Computed values

| Compound | Symmetry | Theory | Result |
|---|---|---|---|
| Ta₃Ru₄Cu | Pmmm, #47 | DFT-r2SCAN | unit cell volume (Z = 1) 120.6 Å³; volume per atom 15.08 Å³ |
| MoPt₂ | P6/mmm, #191 | DFT-r2SCAN | unit cell volume 46.11 Å³; number of atoms in the cell 3 |
| cobalt monosilicide | F-43m, #216 | DFT-PBEsol | unit cell volume (8 atoms) 127.0 Å³ |
| Fe7Pt | Im-3m | EAM (force field) | unit cell volume (16 atoms) 184.4 Å³ |